1. Li2CaZrS4 (space group C2): DFT (r2SCAN) net magnetic moment 0.00 μB/formula unit
2. WMo2VSe8 (space group P3m1): PBEsol+SOC (remark: another spin order may be lower) total spin moment 0.90 μB per formula unit
3. MnRhBi (space group F-43m): HSE03 (remark: other calculations of this phase find no net moment) magnetic moment 4.25 μB/formula unit
4. NbCo6Cu5 (space group Cmmm): DFT (PBEsol) (remark: another spin order may be lower) magnetic moment per formula unit 6.88 μB
5. MnBr (space group C2/m): r2SCAN+U magnetic moment per formula unit 0.00 μB
6. Ca3Co2O7 (space group Cmc21): r2SCANh total magnetic moment 0.00 μB/formula unit
7. Lu2Nb2CN3 (space group R-3m): DFT (PBE) net magnetic moment per formula unit 0.00 μB
8. InSiS (space group P2/m): r2SCAN+rVV10 total spin moment 0.00 μB/formula unit
9. LiBa4AsSe3 (space group P63/mmc): DFT (r2SCAN) magnetic moment 0.00 μB per formula unit
10. Mg(OH)2 (space group Cmc21): r2SCAN+rVV10 magnetic moment 0.00 μB per formula unit
11. Sr6Y2V4O15 (space group C2): DFT (r2SCAN) net magnetic moment 0.00 μB per formula unit
12. BaMn2NP (space group Cmcm): DFT (PBEsol) (remark: not the ground state) net moment per formula unit 2.46 μB
13. PbZrO4 (space group Cmmm): r2SCAN+rVV10 net moment 0.00 μB/formula unit
14. Cs3(SH)2(SeH) (space group P-1): hybrid DFT (HSE06) magnetic moment per formula unit 0.00 μB
15. VNbSe4 (space group Pmma): DFT (r2SCAN) (remark: another spin order may be lower) magnetic moment 2.00 μB per formula unit
16. K2InCr2HfSe8 (space group C2): DFT (r2SCAN) (remark: the magnetic order is undecided) total magnetic moment 5.44 μB/formula unit